Within DFT-r2SCAN, Ag4Au2In3 (space group P-1) is found to have a distance to the convex hull of 74 meV/atom, an atomization energy per atom of 2.93 eV per atom, a N(EF) of 0.26 per eV per atom, a bare linear specific-heat coefficient γb of 5.58 mJ/(mol K²), a D_calc of 11.42 g cm⁻³ and a formation enthalpy with spin-orbit coupling of -0.097 eV per atom.